Computed values

Crystal, Space group, Case, Functional, Remark, Result, expt.
ordered Zr0.8Ti0.2Ru, P4/mmm, -, r²SCAN, -, ratio of absorption cross-section to particle volume for a small sphere suspended in water at wavelengths of 400 to 700 nm 9.0 μm²/μm³; ratio of absorption cross-section to particle volume for a small sphere suspended in water at wavelengths of 700 to 1350 nm 4.3 μm²/μm³, -
Mn2Ag3, I4/mmm, -, PBEsol, not the ground state, magnetization M 1.60 Bohr magnetons per atom, -
stannite-type Cu2ZnSiS4, -, ε_biax = -1.6% in the (110) plane, LDA, -, calculated band gap 1.16 eV, "unstrained Cu2ZnSiS4 (orthorhombic wurtz-stannite, Pmn21): optical gap 3.25 eV (optical band edge)"
TiVRhAl, F-43m, -, r²SCAN + spin-orbit coupling, -, orbital contribution to the Ti magnetic moment with spins oriented along the a axis 0.003 Bohr magnetons; orbital contribution to the V magnetic moment with spins oriented along the a axis -0.003 Bohr magnetons; orbital contribution to the Rh magnetic moment with spins oriented along the a axis -0.002 Bohr magnetons, -